DFT results

* LuOs3B2 (P6/mmm, no. 191), temperature: 300: self-consistent phonons (a learned potential corrected by r2SCAN, on DFT's structure as the potential relaxed it when warm) vibrational entropy at 300 K by SCPH in a potential corrected to r2SCAN 182.4 J/(mol K), anharmonicity σ, without zero-point motion, at 300 K by SCPH in a potential corrected to r2SCAN 0.23
* SrAlSiH (P3m1, no. 156), temperature: 300: self-consistent phonons (a learned potential corrected by r2SCAN, on DFT's structure as the potential relaxed it when warm) vibrational entropy at 300 K by SCPH in a potential corrected to r2SCAN 89.2 J/(mol K), temperature from which it is stable by SCPH in a potential corrected to r2SCAN 0.0 K
* Cs2AcIO6 (Fm-3m), temperature: 300: self-consistent phonons (a learned potential corrected by r2SCAN, on DFT's structure as the potential relaxed it when warm) vibrational entropy at 300 K by SCPH in a potential corrected to r2SCAN 256 J/(mol K), temperature from which it is stable by SCPH in a potential corrected to r2SCAN 0.0 K
* Na2LiPr3Cl12 (P1, no. 1), temperature: 300: self-consistent phonons (a learned potential corrected by r2SCAN+rVV10, on DFT's structure as the potential relaxed it when warm) vibrational entropy at 300 K by SCPH in a potential corrected to r2SCAN 630 J/(mol K), anharmonicity σ, without zero-point motion, at 300 K by SCPH in a potential corrected to r2SCAN 0.32
* CuScTeS (P21/m), temperature: 300: self-consistent phonons (a learned potential corrected by r2SCAN, on DFT's structure as the potential relaxed it when warm) vibrational entropy at 300 K by SCPH in a potential corrected to r2SCAN 136.8 J/(mol K), temperature from which it is stable by SCPH in a potential corrected to r2SCAN 0.0 K, anharmonicity σ, without zero-point motion, at 300 K by SCPH in a potential corrected to r2SCAN 0.27